[r2SCAN] double half-Heusler Ti2FeNiSb2 (I-42d, #122): total magnetic moment per formula unit = 0.00 μB
[r2SCAN] Ti2O3Cl2 (I213): total magnetic moment per formula unit = 0.00 μB
[r2SCAN+rVV10] MgCdMnTe3 (P3m1, #156): total magnetic moment per formula unit = 0.00 μB
[r2SCAN+rVV10] Fe6CoGe (R-3m, #166): total magnetic moment per formula unit = 17.55 μB
[PBEsol] LuAcO3 (I4/mcm, #140): total magnetic moment per formula unit = 0.00 μB
[r2SCAN+rVV10] Rb2ScPuS4 (P2/m, #10): total magnetic moment per formula unit = 0.00 μB
[r2SCAN] Ho2MnOs3 (R-3m, #166) (remark: 4f moments left out): total magnetic moment per formula unit = 3.11 μB
[r2SCAN] NiHf3S6 (I41/amd, #141): total magnetic moment per formula unit = 0.00 μB